NiGdC2 (Amm2)
functional: r2SCAN meta-GGA
unit-cell volume (Z = 2): 99.52 Å³

Nb2LaBaO3N3 (R3)
functional: HSE06 hybrid DFT
volume of the unit cell (hexagonal axes): 408.3 Å³
number of atoms in the cell: 30

Al3Mn4Sc2C3 (C2/c)
functional: r2SCAN+rVV10
unit cell volume (Z = 4): 594.7 Å³
volume per atom: 12.39 Å³

K4I3Cl (Pm-3m)
functional: PET-OMAD-S (machine-learned potential)
unit cell volume: 322.5 Å³
number of formula units Z: 1
volume per atom: 40.31 Å³

OsCoSr2O6 (I4/m)
functional: r2SCAN meta-GGA
unit cell volume: 242.0 Å³
number of formula units Z: 2

CuSrSeF (P4/nmm)
functional: r2SCAN meta-GGA
volume of the conventional unit cell (Z = 2): 145.4 Å³
volume per atom: 18.18 Å³

InGe2 (P-3)
functional: r2SCAN meta-GGA
volume of the conventional unit cell: 455.9 Å³
number of atoms in the cell: 18

delta-Al3Ni2 (P-3m1)
functional: GGA-PBEsol
cell volume V: 67.42 Å³
number of atoms in the cell: 5
volume per atom: 13.48 Å³

Mo6Ta4TiZr (C2/m)
functional: r2SCAN meta-GGA
cell volume: 402.3 Å³
number of atoms in the cell: 24

ZnMgO2 (P-4m2)
functional: DFT-LDA
cell volume V (4 atoms): 46.51 Å³

InCo2Hf2 (Cmmm)
functional: r2SCAN meta-GGA
conventional cell volume: 174.2 Å³
number of atoms in the cell: 10
volume per atom: 17.42 Å³

B1 cadmium monoxide
functional: GGA-PBEsol
volume of the conventional unit cell (Z = 4): 104.3 Å³

Ba8Zr3TiSe4S12 (Cmmm)
functional: vdW-DF3-opt2
volume of the unit cell (56 atoms): 1536 Å³

MoWSe4 (P-6m2)
functional: GFN1-xTB (tight binding)
unit cell volume: 116.1 Å³
number of formula units Z: 1

Ni6MnSe8 (Fm-3m)
functional: GGA-PBE
conventional cell volume (Z = 4): 999.5 Å³
volume per atom: 16.66 Å³

Ru2As3P (Pm)
functional: DFT-LDA
cell volume V (6 atoms): 95.76 Å³

Ga2GeSiO7 (Cm)
functional: SevenNet-0 (machine-learned potential)
cell volume: 253.3 Å³
number of formula units Z: 2

GaZnLa2 (P4/mmm)
functional: WC
volume of the unit cell (Z = 1): 101.9 Å³
volume per atom: 25.47 Å³

Zn2CdMgS4 (I-42m)
functional: r2SCAN+rVV10
unit cell volume: 343.0 Å³
number of formula units Z: 2

CdMgSTe (P3m1)
functional: PBE+D3(BJ)
cell volume: 115.7 Å³
number of formula units Z: 1
volume per atom: 28.93 Å³

Ta2Mo5 (I4/mmm)
functional: HSE12s
volume of the unit cell (14 atoms): 223.8 Å³
volume per atom: 15.98 Å³

MoNb5Sb2 (P-4m2)
functional: r2SCAN meta-GGA
cell volume: 144.2 Å³
number of atoms in the cell: 8

CoRuMo2 (P3m1)
functional: GGA-PBEsol
volume of the conventional unit cell (Z = 1): 54.88 Å³

AgCeSrSe2S (Cmcm)
functional: r2SCAN+rVV10
unit-cell volume (24 atoms): 614.2 Å³

Mn2CdSSe2 (Imm2)
functional: MACE-MPA-0 (machine-learned potential)
remark: not the ground state
conventional cell volume: 316.5 Å³
number of atoms in the cell: 12

GaB4As2P2Sb (P1)
functional: r2SCAN+rVV10+SOC
unit-cell volume: 150.6 Å³
number of formula units Z: 1

InGa5AsBi5 (P3m1)
functional: r2SCAN meta-GGA
unit cell volume: 376.8 Å³
number of formula units Z: 1

Ni4NbWAl6 (C2/m)
functional: HSE06 hybrid DFT
cell volume: 320.1 Å³
number of formula units Z: 2

Si4Ge3C (P-43m)
functional: DFT-LDA
unit cell volume: 139.2 Å³
number of formula units Z: 1

MoWBa2O6 (I4/mmm)
functional: r2SCAN+U
unit cell volume (20 atoms): 275.6 Å³

Gd2Ir5B4 (Pbam)
functional: PBE+U
cell volume: 297.0 Å³
number of atoms in the cell: 22
volume per atom: 13.50 Å³

VSi2N4 (P63/mmc)
functional: r2SCAN+rVV10
unit-cell volume: 138.5 Å³
number of atoms in the cell: 14